compound  symmetry  method  permittivity at 633 nm (ε1)  permittivity at 633 nm (ε2)
NbVB4  Immm, orthorhombic  r²SCAN  -14  18
Ba2Mg4InGa3  P-4m2  r²SCAN  1.4  13
Sc4CuZnAl2  R-3m, rhombohedral  r²SCAN  -0.87  21
CaZr4Rh5  P4/mmm  r²SCAN  -2.1  12
VNiAl2  P4/mmm, tetragonal  r²SCAN  4.2  27
YMg2Si2  P4/mmm, tetragonal  r²SCAN  7.8  18
Sc2CrRu3  P63/mmc  r²SCAN  -7.8  32
YMg2Ge  P4/mmm, tetragonal  r²SCAN  8.9  19
CoRh4Zn2Sn  P4/mmm, tetragonal  r²SCAN  2.1  25
CaCuZn11  C2/m, monoclinic  r²SCAN  -15  27
YAu4Sn2  R-3m  r²SCAN  -14  11
WRu3Ga2  P4/mmm  r²SCAN  11  25